formula & symmetry & case & theory & remark & result \\
\hline
LiNbO3-type ZnGeO3 & R3c & electrons & HSE06 + SOC & - & maximum PF/τ at 300 K 2.1 ×10¹⁰ W/(m K² s); maximum PF/τ at 600 K 5.9 ×10¹⁰ W/(m K² s); maximum PF/τ at 900 K 11 ×10¹⁰ W/(m K² s) \\
LuAgSi & No. 189 & mobile holes (h⁺) & HSE06 + SOC & - & maximum PF/τ at 300 K 6.6 ×10¹⁰ W/(m K² s); maximum PF/τ at 600 K 13 ×10¹⁰ W/(m K² s); maximum PF/τ at 900 K 18 ×10¹⁰ W/(m K² s) \\
beta-stannous fluoride & No. 19 & n-type carriers & r²SCAN + SOC & - & maximum PF/τ at 300 K 12 ×10¹⁰ W/(m K² s); maximum PF/τ at 600 K 34 ×10¹⁰ W/(m K² s); maximum PF/τ at 900 K 55 ×10¹⁰ W/(m K² s) \\
Rb2MgH4 & No. 62 & n-type carriers & r²SCAN + SOC & - & maximum PF/τ at 300 K 13 ×10¹⁰ W/(m K² s); maximum PF/τ at 600 K 24 ×10¹⁰ W/(m K² s); maximum PF/τ at 900 K 34 ×10¹⁰ W/(m K² s) \\
Ba2SrTe3 & P-3m1 & electrons & r²SCAN + SOC & - & maximum PF/τ at 300 K 10 ×10¹⁰ W/(m K² s); maximum PF/τ at 600 K 28 ×10¹⁰ W/(m K² s); maximum PF/τ at 900 K 48 ×10¹⁰ W/(m K² s) \\
BaB12H12 & P31c & electrons & HSE06 + SOC & - & maximum PF/τ at 300 K 6.4 ×10¹⁰ W/(m K² s); maximum PF/τ at 600 K 13 ×10¹⁰ W/(m K² s); maximum PF/τ at 900 K 17 ×10¹⁰ W/(m K² s) \\
YCl3 (yttrium chloride) & No. 12 & n-type carriers & r²SCAN + SOC & - & maximum PF/τ at 300 K 16 ×10¹⁰ W/(m K² s); maximum PF/τ at 600 K 30 ×10¹⁰ W/(m K² s); maximum PF/τ at 900 K 38 ×10¹⁰ W/(m K² s) \\
trigonal tellurium & No. 152 & mobile holes (h⁺) & HSE06 + SOC & - & maximum PF/τ at 300 K 31 ×10¹⁰ W/(m K² s); maximum PF/τ at 600 K 85 ×10¹⁰ W/(m K² s); maximum PF/τ at 900 K 140 ×10¹⁰ W/(m K² s) \\
Bi2GeTe4 & No. 166 & n-type carriers & HSE06 + SOC & - & maximum PF/τ at 300 K 2.6 ×10¹⁰ W/(m K² s); maximum PF/τ at 600 K 10 ×10¹⁰ W/(m K² s); maximum PF/τ at 900 K 30 ×10¹⁰ W/(m K² s) \\
K2Se2 (potassium diselenide) & No. 189 & n-type carriers & r²SCAN + SOC & The undoped crystal's own electrons and holes change the coefficient by 10 μV/K or more up to 10¹⁸ per cm³ at 900 K, and the second set's often at heavier doping and lower temperature too. Those values hang on the gap, and on giving electrons and holes the same relaxation time. r2SCAN usually makes a gap too narrow. HSE06 gives these bands a gap of 1.54 eV & maximum PF/τ at 300 K with a Seebeck coefficient of at least 100 μV/K in magnitude 19 ×10¹⁰ W/(m K² s) \\
fergusonite neodymium niobate & - & mobile holes (h⁺) & r²SCAN + SOC & - & maximum PF/τ at 300 K 14 ×10¹⁰ W/(m K² s); maximum PF/τ at 600 K 26 ×10¹⁰ W/(m K² s); maximum PF/τ at 900 K 32 ×10¹⁰ W/(m K² s) \\
BaZnTe2O7 & No. 40 & n-type carriers & HSE06 + SOC & - & maximum PF/τ at 300 K 12 ×10¹⁰ W/(m K² s); maximum PF/τ at 600 K 20 ×10¹⁰ W/(m K² s); maximum PF/τ at 900 K 27 ×10¹⁰ W/(m K² s) \\
La3WO6(BO3) & No. 173 & n-type carriers & HSE06 + SOC & - & maximum PF/τ at 300 K 5.7 ×10¹⁰ W/(m K² s); maximum PF/τ at 600 K 8.1 ×10¹⁰ W/(m K² s); maximum PF/τ at 900 K 8.0 ×10¹⁰ W/(m K² s) \\
Ba2CaSeO6 & No. 225 & n-type carriers & r²SCAN + SOC & - & maximum PF/τ at 300 K with a Seebeck coefficient of at least 100 μV/K in magnitude 2.9 ×10¹⁰ W/(m K² s); maximum PF/τ at 600 K with a Seebeck coefficient of at least 100 μV/K in magnitude 9.5 ×10¹⁰ W/(m K² s) \\
Cu2CdO4 & No. 88 & mobile holes (h⁺) & r²SCAN + SOC & The undoped crystal's own electrons and holes change the coefficient by 10 μV/K or more up to 10¹⁹ per cm³ at 600 K and up to 10²⁰ at 900 K, and the second set's often at heavier doping and lower temperature too. Those values, of which some even have their sign reversed, hang on the gap, and on giving electrons and holes the same relaxation time. r2SCAN usually makes a gap too narrow. HSE06 gives these bands a gap of 1.76 eV & maximum PF/τ at 300 K 7.5 ×10¹⁰ W/(m K² s); maximum PF/τ at 600 K 14 ×10¹⁰ W/(m K² s); maximum PF/τ at 900 K 18 ×10¹⁰ W/(m K² s) \\
orthorhombic BaSi2 & Pnma & electrons & r²SCAN + SOC & The undoped crystal's own electrons and holes change the coefficient by 10 μV/K or more up to 10¹⁸ per cm³ at 900 K, and the second set's often at heavier doping and lower temperature too. Those values hang on the gap, and on giving electrons and holes the same relaxation time. r2SCAN usually makes a gap too narrow. HSE06 gives these bands a gap of 1.28 eV & maximum PF/τ at 300 K 15 ×10¹⁰ W/(m K² s); maximum PF/τ at 600 K 35 ×10¹⁰ W/(m K² s); maximum PF/τ at 900 K 46 ×10¹⁰ W/(m K² s) \\
Zn2SnS4 & I-42m & holes & r²SCAN + SOC & - & maximum PF/τ at 300 K 21 ×10¹⁰ W/(m K² s); maximum PF/τ at 600 K 56 ×10¹⁰ W/(m K² s); maximum PF/τ at 900 K 80 ×10¹⁰ W/(m K² s) \\
ZnInGaTe4 & No. 82 & mobile holes (h⁺) & r²SCAN + SOC & - & maximum PF/τ at 300 K 6.2 ×10¹⁰ W/(m K² s); maximum PF/τ at 600 K 20 ×10¹⁰ W/(m K² s); maximum PF/τ at 900 K 35 ×10¹⁰ W/(m K² s) \\
chalcopyrite LiInTe2 & I-42d & electrons & HSE06 + SOC & - & maximum PF/τ at 300 K with a Seebeck coefficient of at least 100 μV/K in magnitude 2.7 ×10¹⁰ W/(m K² s); maximum PF/τ at 600 K with a Seebeck coefficient of at least 100 μV/K in magnitude 29 ×10¹⁰ W/(m K² s) \\
Au3NbTe4 & No. 215 & n-type carriers & r²SCAN + SOC & The undoped crystal's own electrons and holes change the coefficient by 10 μV/K or more up to 10¹⁸ per cm³ at 900 K, and the second set's often at heavier doping and lower temperature too. Those values hang on the gap, and on giving electrons and holes the same relaxation time. r2SCAN usually makes a gap too narrow. HSE06 gives these bands a gap of 1.46 eV & maximum PF/τ at 300 K 33 ×10¹⁰ W/(m K² s); maximum PF/τ at 600 K 43 ×10¹⁰ W/(m K² s); maximum PF/τ at 900 K 46 ×10¹⁰ W/(m K² s) \\
Sn2Nb2O7 & C2/m & holes & r²SCAN + SOC & - & maximum PF/τ at 300 K 6.6 ×10¹⁰ W/(m K² s); maximum PF/τ at 600 K 17 ×10¹⁰ W/(m K² s); maximum PF/τ at 900 K 30 ×10¹⁰ W/(m K² s) \\
AgHgSbSe2 & No. 11 & n-type carriers & HSE06 + SOC & - & maximum PF/τ at 300 K 56 ×10¹⁰ W/(m K² s); maximum PF/τ at 600 K 94 ×10¹⁰ W/(m K² s); maximum PF/τ at 900 K 120 ×10¹⁰ W/(m K² s) \\
Ge2TeS2 & No. 9 & mobile holes (h⁺) & HSE06 + SOC & - & maximum PF/τ at 300 K 9.7 ×10¹⁰ W/(m K² s); maximum PF/τ at 600 K 24 ×10¹⁰ W/(m K² s); maximum PF/τ at 900 K 34 ×10¹⁰ W/(m K² s) \\
ZnSn2F6 & No. 14 & n-type carriers & r²SCAN + SOC & - & maximum PF/τ at 300 K 9.8 ×10¹⁰ W/(m K² s); maximum PF/τ at 600 K 25 ×10¹⁰ W/(m K² s); maximum PF/τ at 900 K 35 ×10¹⁰ W/(m K² s) \\
Ag3PSe4 & No. 121 & n-type carriers & HSE06 + SOC & - & maximum PF/τ at 300 K 1.5 ×10¹⁰ W/(m K² s); maximum PF/τ at 600 K 7.5 ×10¹⁰ W/(m K² s); maximum PF/τ at 900 K 18 ×10¹⁰ W/(m K² s) \\
Ga4SiO8 & No. 12 & mobile holes (h⁺) & HSE06 + SOC & The holes are so heavy that they may hop rather than move in bands, which the calculation assumes & maximum PF/τ at 300 K 8.3 ×10¹⁰ W/(m K² s); maximum PF/τ at 600 K 13 ×10¹⁰ W/(m K² s); maximum PF/τ at 900 K 17 ×10¹⁰ W/(m K² s) \\
LiMo2O5(AsO4) & No. 59 & n-type carriers & r²SCAN + SOC & - & maximum PF/τ at 300 K 12 ×10¹⁰ W/(m K² s); maximum PF/τ at 600 K 24 ×10¹⁰ W/(m K² s); maximum PF/τ at 900 K 32 ×10¹⁰ W/(m K² s) \\
γ-gallium selenide & No. 160 & n-type carriers & HSE06 + SOC & - & maximum PF/τ at 300 K 23 ×10¹⁰ W/(m K² s); maximum PF/τ at 600 K 59 ×10¹⁰ W/(m K² s); maximum PF/τ at 900 K 94 ×10¹⁰ W/(m K² s) \\
Cd2ZnO3 & Imm2 & electrons & HSE06 + SOC & - & maximum PF/τ at 300 K 1.7 ×10¹⁰ W/(m K² s); maximum PF/τ at 600 K 4.6 ×10¹⁰ W/(m K² s); maximum PF/τ at 900 K 8.5 ×10¹⁰ W/(m K² s) \\
Ba3Sb2O & No. 55 & n-type carriers & HSE06 + SOC & - & maximum PF/τ at 300 K 12 ×10¹⁰ W/(m K² s); maximum PF/τ at 600 K 24 ×10¹⁰ W/(m K² s); maximum PF/τ at 900 K 32 ×10¹⁰ W/(m K² s) \\
Bi2In4S9 & No. 11 & n-type carriers & r²SCAN + SOC & - & maximum PF/τ at 300 K 7.6 ×10¹⁰ W/(m K² s); maximum PF/τ at 600 K 12 ×10¹⁰ W/(m K² s); maximum PF/τ at 900 K 14 ×10¹⁰ W/(m K² s) \\
Ba3Y2WO9 & No. 164 & mobile holes (h⁺) & r²SCAN + SOC & - & maximum PF/τ at 300 K 20 ×10¹⁰ W/(m K² s); maximum PF/τ at 600 K 40 ×10¹⁰ W/(m K² s); maximum PF/τ at 900 K 49 ×10¹⁰ W/(m K² s) \\